Within mBEEF, marcasite FeS2 [Pnnm] is found to have a cell volume of 80.68 Å³ and a number of formula units Z of 2. MgCdAlGa3O8 [R3m] was studied in GGA-PBEsol, where its cell volume (hexagonal axes) equals 451.6 Å³ and its number of formula units Z equals 3. Within rSCAN, L10 CoPt is found to have a unit cell volume of 26.75 Å³, a number of formula units Z of 1 and a volume per atom of 13.37 Å³. MnPt7 [I4/mmm] was studied in PET-OMat-S (machine-learned potential), where its cell volume V equals 246.2 Å³, its number of atoms in the cell equals 16 and its volume per atom equals 15.39 Å³. Y3Ni3Zn2N2 [R-3m] was studied in PET-OMat-S (machine-learned potential), where its cell volume (hexagonal axes) equals 955.2 Å³ and its number of formula units Z equals 6. BaSBr [Immm] was studied in PET-OMAD-S+D3(BJ) (machine-learned potential), where its unit cell volume (Z = 4) equals 389.4 Å³. Within GGA-PBEsol, Rb2IBr [P4/mmm] is found to have a volume of the unit cell (4 atoms) of 178.5 Å³. Within SCAN, indium arsenide is found to have a cell volume of 225.9 Å³ and a number of atoms in the cell of 8. Within MACE-MPA-0 (machine-learned potential), RbLiCdO2 [P3m1] is found to have a unit cell volume (Z = 1) of 81.36 Å³. Zr3CuZn2 [P4/mmm] was studied in r2SCAN meta-GGA, where its cell volume V equals 107.9 Å³ and its number of atoms in the cell equals 6. Sr2SiS4 [P21/m] was studied in r2SCAN+rVV10, where its volume of the unit cell (14 atoms) equals 338.0 Å³ and its volume per atom equals 24.14 Å³. In2SeS [P63mc] was studied in MACE-MPA-0+D3(BJ) (machine-learned potential), where its conventional cell volume equals 230.3 Å³ and its number of atoms in the cell equals 8. La2AlGaS6 [P4/mmm] was studied in MACE-MPA-0 (machine-learned potential), where its volume of the conventional unit cell (10 atoms) equals 207.8 Å³ and its volume per atom equals 20.78 Å³. NbSiC2 [R3m] was studied in GGA-PBEsol, where its cell volume V (hexagonal axes, 12 atoms) equals 145.7 Å³ and its volume per atom equals 12.14 Å³. Within r2SCAN+D4, N3S4Cl [Cmcm] is found to have a cell volume of 694.1 Å³ and a number of atoms in the cell of 32. Within r2SCAN+D3(BJ), C16H20S2 [P-1] is found to have a unit cell volume (38 atoms) of 345.4 Å³ and a volume per atom of 9.089 Å³. Within r2SCAN meta-GGA, Ca3Ir4Si4 [I-43m] is found to have a volume of the unit cell of 408.8 Å³, a number of atoms in the cell of 22 and a volume per atom of 18.58 Å³. Within PET-OMAD-S (machine-learned potential), layered LiMoO2 [R-3m] is found to have a volume of the conventional unit cell (hexagonal axes, Z = 3) of 105.5 Å³. Cu2AlBiO6 [R3] was studied in GGA-PBEsol, where its volume of the unit cell (hexagonal axes, 30 atoms) equals 319.7 Å³ and its volume per atom equals 10.66 Å³. MgCo2Sn4 [R-3m] was studied in r2SCAN meta-GGA, where its cell volume (hexagonal axes) equals 424.0 Å³ and its number of atoms in the cell equals 21. CuLi4 [I4/m] was studied in r2SCAN meta-GGA, where its cell volume equals 159.3 Å³ and its number of formula units Z equals 2. CsFeCrCl6 [C2] was studied in r2SCAN+U+rVV10, where its unit-cell volume (Z = 2) equals 529.9 Å³ and its volume per atom equals 29.44 Å³. La2NiPtPd4B [I4mm] was studied in MACE-MPA-0 (machine-learned potential), where its cell volume (18 atoms) equals 312.0 Å³. HfSn3S8 [I-42m] was studied in PET-OMat-S (machine-learned potential), where its volume of the unit cell (24 atoms) equals 533.5 Å³. Within r2SCAN meta-GGA, Pt2Au2Zn3 [C2/m] is found to have a cell volume V (14 atoms) of 225.4 Å³. Within r2SCAN meta-GGA, Ta5Fe [Cmmm] is found to have a unit cell volume (12 atoms) of 199.6 Å³. HfPtAuZn [F-43m] was studied in r2SCAN meta-GGA, where its cell volume (Z = 4) equals 270.2 Å³. Cr4Si3 [Pbcm] was studied in r2SCAN meta-GGA, where its unit cell volume equals 698.3 Å³ and its number of formula units Z equals 8. α-cristobalite-like carbon dioxide was studied in DFT-LDA, where its unit cell volume (12 atoms) equals 87.76 Å³ and its volume per atom equals 7.313 Å³. TiTaMoIr [F-43m] was studied in r2SCAN meta-GGA, where its unit cell volume equals 250.8 Å³ and its number of atoms in the cell equals 16. Within GGA-PBEsol, Ga2AlN3 [Imm2] is found to have a volume of the conventional unit cell of 132.9 Å³, a number of formula units Z of 2 and a volume per atom of 11.07 Å³. Ru2Si [Pnma] was studied in GGA-PBEsol, where its unit cell volume equals 154.4 Å³ and its number of atoms in the cell equals 12.